Computed values

Within r2SCAN meta-GGA, Li₃MgGa₂ in C2/m is found to have a G-modulus of 16 GPa and a Young's modulus (Y) of 42 GPa.

Within r²SCAN+rVV10, CdAl₂SiN₄ in Pmn2₁ is found to have a G-modulus of 113 GPa and a Young's modulus (Y) of 286 GPa.